Calculated properties

| compound | space group | functional | total spin moment [μB per formula unit] |
|---|---|---|---|
| Li2Mg3Si2 | R3m | HSE06 | 0.00 |
| SrTi$_{3}$O$_{4}$ | P2$_{1}$/m, no. 11 | r2SCAN+U | 0.00 |
| YNiSb | F$\bar{4}$3m, no. 216 | r²SCAN | 0.00 |
| LaIr2Ga3 | P6/mmm | r²SCAN | 0.00 |